Calculated properties

Crystal; Symmetry; Case; Method; Remark; Result
HfZrO4; P21; N on O's site, site 2a at 0.43 0.14 0.37, in the growth that favours it most; r2SCAN with HSE06 band edges; further charges may be stable; "formation energy E_f of the defect with charge +3 for a Fermi level at the top of the valence band -2.66 eV; formation energy E_f of the defect with charge 0 for a Fermi level at the top of the valence band 2.04 eV; formation energy E_f of the defect with charge -1 for a Fermi level at the top of the valence band 4.22 eV"
hexagonal Ba3(BO3)As; P63/mmc, No. 194; Ba-site Fe (Fe_Ba), Wyckoff site 2b, x = 0, y = 0, z = 0.25, growth conditions minimizing the defect formation energy; r2SCAN with HSE06 band edges; -; "formation energy E_f of the defect with charge 0 for a Fermi level at the top of the valence band 2.79 eV; formation energy E_f of the defect with charge -1 for a Fermi level at the top of the valence band 4.48 eV; formation energy E_f of the defect with charge -2 for a Fermi level at the top of the valence band 6.62 eV"
CdZnSe2; P-4m2; interstitial H, in the growth that favours it most; r2SCAN+rVV10 with HSE06 band edges; -; "formation energy E_f of the defect with charge +1 for a Fermi level at the top of the valence band 0.78 eV; formation energy E_f of the defect with charge -1 for a Fermi level at the top of the valence band 3.70 eV"
alpha-GeTe; -; Te vacancy defect (Vac_Te), growth conditions giving the lowest defect formation energy; r2SCAN+rVV10 with HSE06 band edges; -; "formation energy E_f of the defect with charge +2 for a Fermi level at the top of the valence band 1.76 eV; formation energy E_f of the defect with charge +1 for a Fermi level at the top of the valence band 2.27 eV; formation energy E_f of the defect with charge 0 for a Fermi level at the top of the valence band 2.46 eV"
Ba2Bi2O7; Imma; Dy on Bi's site, site 4d at 0.25 0.25 0.75, in equilibrium with the phases into which the crystal would decompose; r2SCAN with HSE06 band edges; -; "formation energy E_f of the defect with charge +1 for a Fermi level at the top of the valence band 1.77 eV; formation energy E_f of the defect with charge -1 for a Fermi level at the top of the valence band 4.79 eV; formation energy E_f of the defect with charge -2 for a Fermi level at the top of the valence band 5.01 eV"
monoclinic GeTa2O6; Cc, No. 9; Ta interstitial (Ta_i), growth conditions giving the lowest defect formation energy; r2SCAN with HSE06 band edges; further charges may be stable; "formation energy E_f of the defect with charge +5 for a Fermi level at the top of the valence band -4.65 eV; formation energy E_f of the defect with charge +1 for a Fermi level at the top of the valence band 4.25 eV"
rhombohedral BaSb2B2O7; R32, No. 155; Sb-site Sn (Sn_Sb), growth conditions giving the lowest defect formation energy; r2SCAN with HSE06 band edges; -; "formation energy E_f of the defect with charge 0 for a Fermi level at the top of the valence band 2.08 eV; formation energy E_f of the defect with charge -1 for a Fermi level at the top of the valence band 3.53 eV"
monoclinic LaAg3P2S8; C2/c, No. 15; S-site As (As_S), 8f site at (0.13, 0.05, 0.02), most favorable growth conditions for the defect; r2SCAN with HSE06 band edges; -; "formation energy E_f of the defect with charge 0 for a Fermi level at the top of the valence band 1.02 eV; formation energy E_f of the defect with charge -1 for a Fermi level at the top of the valence band 2.41 eV"
6H-Ba4Ta2O9; P63/m, No. 176; interstitial H atom (H_i), growth conditions giving the lowest defect formation energy; r2SCAN with HSE06 band edges; -; "formation energy E_f of the defect with charge +1 for a Fermi level at the top of the valence band -1.85 eV; formation energy E_f of the defect with charge -1 for a Fermi level at the top of the valence band 5.02 eV"
orthorhombic Mg3HgO4; Cmmm, No. 65; O vacancy defect (Vac_O), 4h site at (0.22, 0, 0.5), in equilibrium with the host's decomposition products; r2SCAN with HSE06 band edges; further charges may be stable; "formation energy E_f of the defect with charge +2 for a Fermi level at the top of the valence band -0.59 eV; formation energy E_f of the defect with charge +1 for a Fermi level at the top of the valence band 0.59 eV; formation energy E_f of the defect with charge 0 for a Fermi level at the top of the valence band 1.77 eV"
CaSc2O4; Cmcm; interstitial Sc, in the growth that favours it most; r2SCAN with HSE06 band edges; further charges may be stable; formation energy E_f of the defect with charge +3 for a Fermi level at the top of the valence band -7.77 eV
tetragonal Ag2CdSiTe4; I-42m, No. 121; Si-site Al (Al_Si), growth conditions giving the lowest defect formation energy; r2SCAN+rVV10 with HSE06 band edges; -; "formation energy E_f of the defect with charge 0 for a Fermi level at the top of the valence band 0.67 eV; formation energy E_f of the defect with charge -1 for a Fermi level at the top of the valence band 0.71 eV"
tetragonal Rb3PdH5; P4/mbm, No. 127; Rb-site Na (Na_Rb), 4h site at (0.18, 0.68, 0.5), in equilibrium with the host's decomposition products; r2SCAN with HSE06 band edges; -; "formation energy E_f of the defect with charge +2 for a Fermi level at the top of the valence band -2.27 eV; formation energy E_f of the defect with charge 0 for a Fermi level at the top of the valence band 0.28 eV; formation energy E_f of the defect with charge -1 for a Fermi level at the top of the valence band 4.21 eV; formation energy E_f of the defect with charge -2 for a Fermi level at the top of the valence band 8.40 eV"
triclinic La3Mo4O16F; P-1, No. 2; antisite Mo on the La sublattice (Mo_La), Wyckoff position 2i (0.28, 0.66, 0.11), at the chemical potential limit that most favours the defect; r2SCAN with HSE06 band edges; -; "formation energy E_f of the defect with charge +3 for a Fermi level at the top of the valence band -5.40 eV; formation energy E_f of the defect with charge +2 for a Fermi level at the top of the valence band -3.03 eV; formation energy E_f of the defect with charge +1 for a Fermi level at the top of the valence band -0.34 eV; formation energy E_f of the defect with charge 0 for a Fermi level at the top of the valence band 2.81 eV; formation energy E_f of the defect with charge -1 for a Fermi level at the top of the valence band 7.18 eV; formation energy E_f of the defect with charge -2 for a Fermi level at the top of the valence band 11.77 eV"
tetragonal LaZnPO; P4/nmm, No. 129; P-site S (S_P), growth conditions giving the lowest defect formation energy; r2SCAN with HSE06 band edges; -; "formation energy E_f of the defect with charge +1 for a Fermi level at the top of the valence band -0.37 eV; formation energy E_f of the defect with charge 0 for a Fermi level at the top of the valence band 1.05 eV"
tetragonal ZnBeSe2; I-42d, No. 122; Be interstitial (Be_i), growth conditions giving the lowest defect formation energy; r2SCAN with HSE06 band edges; further charges may be stable; "formation energy E_f of the defect with charge +2 for a Fermi level at the top of the valence band -0.61 eV; formation energy E_f of the defect with charge +1 for a Fermi level at the top of the valence band 1.87 eV; formation energy E_f of the defect with charge 0 for a Fermi level at the top of the valence band 4.16 eV; formation energy E_f of the defect with charge -1 for a Fermi level at the top of the valence band 7.13 eV; formation energy E_f of the defect with charge -2 for a Fermi level at the top of the valence band 10.10 eV; formation energy E_f of the defect with charge -3 for a Fermi level at the top of the valence band 14.37 eV"